Task: estimate the DFT-PBEsol result for Al5PAsSb3 in Imm2 (at 3 GPa).
Answer: min. optical phonon freq. at Γ (imag. as negative) 45.72 cm-1

Task: estimate the PET-OMat-S+D3(BJ) (machine-learned potential) result for AgHg$_{2}$InSe$_{3}$S in Cm.
Answer: min. optical phonon freq. at Γ (imag. as negative) 19.47 cm-1

Q: What does DFT-PBEsol give for Ti$_{4}$CuAg in P4/mmm?
A: The min. optical phonon freq. at Γ (imag. as negative) is 93.37 cm-1.

Q: What does DFT-r2SCAN give for La$_{2}$ZrTiGe$_{2}$ in Immm?
A: The min. optical phonon freq. at Γ (imag. as negative) is 65.89 cm-1.

Task: estimate the DFT-PBEsol result for Sc3As2S in Immm (-3% biaxial strain in the (100) plane, other dimensions held).
Answer: min. optical phonon freq. at Γ (imag. as negative) 112.5 cm-1

Q: What does DFT-PBEsol give for HfZr$_{4}$Cu in P4/mmm?
A: The min. optical phonon freq. at Γ (imag. as negative) is 59.65 cm-1, the 300 K lattice-scattering resistivity in the basal plane is 63.78 μΩ cm, the c-axis resistivity due to electron-phonon scattering at 300 K is 106.7 μΩ cm, the electron-phonon coupling parameter is 1.118 and the conduction-electron mean free path at 300 K is 1.867 nm.

Task: estimate the DFT-PBEsol result for Al$_{6}$PAs$_{5}$ in C222 (ε$_{biax}$ = -1.5% in the (001) plane).
Answer: min. optical phonon freq. at Γ (imag. as negative) 86.30 cm-1, κ$_{l}$,avg (300 K) 41.98 W/m·K and directionally averaged lattice thermal conductivity at 300 K without isotope scattering 41.98 W/m·K

Task: estimate the r2SCAN+D3(BJ)-ATM result for LiLa$_{2}$CuO$_{2}$Se$_{2}$ in P$\bar{4}$m2.
Answer: min. optical phonon freq. at Γ (imag. as negative) 69.00 cm-1, ε$_{∞}$ (isotropic average) 6.204, direction-averaged n(0) 2.491 and extraordinary minus ordinary refractive index -0.123

Q: What does DFT-r2SCAN give for LaAu$_{2}$Zn$_{2}$ in I4/mmm?
A: The min. optical phonon freq. at Γ (imag. as negative) is 50.54 cm-1.

Q: What does DFT-PBEsol give for MgZn2In2O6 in R3m (+2% biaxial strain in the (11-20) plane)?
A: The min. optical phonon freq. at Γ (imag. as negative) is 53.63 cm-1.

Task: estimate the MACE-MPA-0 (machine-learned potential) result for Sr$_{2}$SnTe$_{3}$Se in Ama2.
Answer: min. optical phonon freq. at Γ (imag. as negative) 16.30 cm-1

Task: estimate the DFT-PBEsol result for Pd3Ag3Sn2 in P-6m2.
Answer: min. optical phonon freq. at Γ (imag. as negative) 35.94 cm-1, 300 K lattice-scattering resistivity in the basal plane 19.06 μΩ cm, c-axis resistivity due to electron-phonon scattering at 300 K 10.02 μΩ cm, electron-phonon coupling parameter 0.323 and conduction-electron mean free path at 300 K 8.934 nm

Q: What does DFT-r2SCAN give for LiN3 in I4/mcm (remark: doubtful: two programs disagree under PBEsol)?
A: The min. optical phonon freq. at Γ (imag. as negative) is -122.5 cm-1.

Q: What does MACE-MPA-0 (machine-learned potential) give for Sr$_{2}$NiCuSb$_{2}$ in P$\bar{6}$m2 (ε$_{biax}$ = +2.4% in the (0001) plane)?
A: The min. optical phonon freq. at Γ (imag. as negative) is 62.44 cm-1.

Task: estimate the PET-OMat-S (machine-learned potential) result for SnPb₃STeSe₂ in Pmm2 (-1% uniaxial strain along [100]).
Answer: min. optical phonon freq. at Γ (imag. as negative) -26.49 cm-1

Q: What does rev-vdW-DF2 give for ZrTaSeTe$_{3}$ in P3m1 (ε$_{biax}$ = +1% in the (0001) plane)?
A: The min. optical phonon freq. at Γ (imag. as negative) is 22.15 cm-1.

Task: estimate the DFT-PBEsol result for BaCuSn in P$\bar{6}$m2 (using the BaAuSn cell parameters).
Answer: min. optical phonon freq. at Γ (imag. as negative) 87.33 cm-1

Task: estimate the PET-OMat-S (machine-learned potential) result for CaLaNO in R3m.
Answer: min. optical phonon freq. at Γ (imag. as negative) 110.4 cm-1, κ$_{l}$,avg (300 K) 4.122 W/m·K, phonon thermal conductivity κ$_{ph}$ in the plane normal to c at 300 K 4.392 W/m·K, c-axis lattice thermal conductivity at 300 K 3.582 W/m·K and directionally averaged lattice thermal conductivity at 300 K without isotope scattering 4.128 W/m·K

Q: What does PET-OMat-S (machine-learned potential) give for Cd7S3SeTe3 in R3m?
A: The min. optical phonon freq. at Γ (imag. as negative) is 17.08 cm-1.

Task: estimate the SevenNet-l3i5 (machine-learned potential) result for Cr2Ta2C3 in C2/m (+1% biaxial strain in the (010) plane).
Answer: min. optical phonon freq. at Γ (imag. as negative) 88.59 cm-1

Q: What does HSE06+D3(BJ) give for ZnAsS$_{3}$ in C2/m?
A: The min. optical phonon freq. at Γ (imag. as negative) is 52.88 cm-1.

Task: estimate the PET-OMat-S (machine-learned potential) result for Ni$_{6}$GeAs in P4/mmm.
Answer: min. optical phonon freq. at Γ (imag. as negative) 118.7 cm-1

Task: estimate the DFT-PBEsol result for double perovskite strontium aluminum tantalate in Fm$\bar{3}$m (ε$_{biax}$ = +1% in the (110) plane).
Answer: min. optical phonon freq. at Γ (imag. as negative) -53.59 cm-1, ε$_{∞}$ (isotropic average) 4.385 and direction-averaged n(0) 2.094

Q: What does DFT-r2SCAN give for Sc$_{4}$In$_{3}$N$_{7}$ in R3m (-4.5% uniaxial strain parallel to [0001])?
A: The min. optical phonon freq. at Γ (imag. as negative) is 75.27 cm-1, the ε$_{∞}$ (isotropic average) is 8.510 and the direction-averaged n(0) is 2.917.